compound & space group & method & result & lab value \\
\hline
MgHfAuIn & P4mm & r²SCAN & energy above hull 66 meV/atom; cohesive energy 3.86 eV/atom; states at Fermi level 0.47 per eV per atom; unenhanced Sommerfeld coefficient 4.40 mJ/(mol K²); density 10.65 g/cm³; formation energy with spin-orbit coupling -0.394 eV/atom & - \\
ZrZnAl & P-6m2 & r²SCAN & energy above hull 11 meV/atom; cohesive energy 4.09 eV/atom; states at Fermi level 0.35 per eV per atom; unenhanced Sommerfeld coefficient 2.46 mJ/(mol K²); density 5.84 g/cm³ & - \\
Sr4Ca4Mn7FeO24 & Cm & r²SCAN+U & energy above hull 43 meV/atom; states at Fermi level 0.05 per eV per atom; unenhanced Sommerfeld coefficient 4.4 mJ/(mol K²); density 5.16 g/cm³ & - \\
Zr2ZnSi2 & C2/m & r²SCAN & energy above hull 47 meV/atom; cohesive energy 5.18 eV/atom; states at Fermi level 0.25 per eV per atom; unenhanced Sommerfeld coefficient 2.90 mJ/(mol K²); density 5.98 g/cm³ & - \\
Mg14CuSn & P-6m2 & r²SCAN & energy above hull 69 meV/atom; cohesive energy 1.94 eV/atom; states at Fermi level 0.38 per eV per atom; unenhanced Sommerfeld coefficient 14.2 mJ/(mol K²); density 2.52 g/cm³; formation energy with spin-orbit coupling 0.002 eV/atom & - \\
SrScRh2 & P4/mmm & r²SCAN & energy above hull 99 meV/atom; cohesive energy 4.74 eV/atom; states at Fermi level 0.45 per eV per atom; unenhanced Sommerfeld coefficient 4.20 mJ/(mol K²); density 7.19 g/cm³ & - \\
PdPtCuSn & F-43m & r²SCAN & energy above hull 54 meV/atom; cohesive energy 4.60 eV/atom; states at Fermi level 0.37 per eV per atom; unenhanced Sommerfeld coefficient 3.52 mJ/(mol K²); density 12.95 g/cm³; formation energy with spin-orbit coupling -0.345 eV/atom & - \\
InSb-IV & Cmcm & r²SCAN+rVV10 & energy above hull 136 meV/atom; cohesive energy 2.79 eV/atom; states at Fermi level 0.32 per eV per atom; unenhanced Sommerfeld coefficient 1.52 mJ/(mol K²); density 7.04 g/cm³; formation energy with spin-orbit coupling -0.066 eV/atom & InSb (F-43m): formation enthalpy -30.5 kJ/mol (298.15 K); InSb (zincblende, F-43m): cohesive energy 2.8 eV per atom, density 5.8 g/cm³ (300 K) \\
CuPtSbS2 & Cmc21 & r²SCAN & energy above hull 0.0 meV/atom; cohesive energy 4.06 eV/atom; states at Fermi level 0.07 per eV per atom; unenhanced Sommerfeld coefficient 0.80 mJ/(mol K²); density 7.71 g/cm³; formation energy with spin-orbit coupling -0.451 eV/atom & - \\
Sr2Ag & C2/m & r²SCAN & energy above hull 26 meV/atom; cohesive energy 2.32 eV/atom; states at Fermi level 0.79 per eV per atom; unenhanced Sommerfeld coefficient 5.61 mJ/(mol K²); density 3.86 g/cm³ & - \\
LaNi4Zn8 & I4/mmm & r²SCAN & energy above hull 42 meV/atom; cohesive energy 2.91 eV/atom; states at Fermi level 0.61 per eV per atom; unenhanced Sommerfeld coefficient 18.7 mJ/(mol K²); density 8.04 g/cm³ & - \\
Eu2Re2O7 & Ima2 & r²SCAN & energy above hull 61 meV/atom; cohesive energy 5.95 eV/atom; states at Fermi level 0.75 per eV per atom; unenhanced Sommerfeld coefficient 19.4 mJ/(mol K²); density 9.20 g/cm³; formation energy with spin-orbit coupling -2.368 eV/atom & - \\
Ca6CuN & C2/m & r²SCAN+rVV10 & energy above hull 81 meV/atom; cohesive energy 3.07 eV/atom; states at Fermi level 0.64 per eV per atom; unenhanced Sommerfeld coefficient 12.16 mJ/(mol K²); density 2.17 g/cm³ & - \\
La3Co2(CN)2N & I4/mmm & r²SCAN & energy above hull 135 meV/atom; cohesive energy 5.87 eV/atom; states at Fermi level 0.27 per eV per atom; unenhanced Sommerfeld coefficient 6.4 mJ/(mol K²); density 7.42 g/cm³ & - \\
Lu3Tl5 & Cmcm & r²SCAN & energy above hull 13 meV/atom; cohesive energy 3.17 eV/atom; states at Fermi level 0.47 per eV per atom; unenhanced Sommerfeld coefficient 8.88 mJ/(mol K²); density 12.58 g/cm³; formation energy with spin-orbit coupling -0.301 eV/atom & - \\
CrMnPtZn & F-43m & r²SCAN & energy above hull 34 meV/atom; cohesive energy 3.87 eV/atom; states at Fermi level 0.49 per eV per atom; unenhanced Sommerfeld coefficient 4.60 mJ/(mol K²); density 10.72 g/cm³; formation energy with spin-orbit coupling -0.394 eV/atom & - \\